{"compound": "silver chromium fluoride Ag2CrF8", "space_group": "P-1", "method": "r2SCAN", "unit cell volume (Z = 1) [Å³]": 157.1}
{"compound": "lanthana", "space_group": "R-3c", "method": "MACE-MPA-0 (machine-learned potential)", "unit cell volume (hexagonal axes) [Å³]": 535.2, "number of formula units Z": 6}
{"compound": "BaAuSn3 intermetallic", "space_group": "I4mm", "method": "r2SCAN", "unit cell volume [Å³]": 285.9, "number of formula units Z": 2}
{"compound": "lutetium gold germanide LuAuGe", "space_group": "P6_3mc", "method": "MACE-MPA-0 (machine-learned potential)", "unit cell volume (Z = 2) [Å³]": 121.5}
{"compound": "NiMn", "space_group": "P4/mmm", "method": "r2SCAN", "unit cell volume (Z = 1) [Å³]": 23.92}
{"compound": "PdFeOCl3", "space_group": "P2_1/m", "method": "HSE06", "unit cell volume [Å³]": 280.4, "number of atoms in the cell": 12}
{"compound": "Sn", "space_group": "I-43d", "method": "rSCAN", "unit cell volume (12 atoms) [Å³]": 333.1}
{"compound": "BiNbO4", "space_group": "Cmmm", "method": "PBEsol", "unit cell volume (12 atoms) [Å³]": 168.1}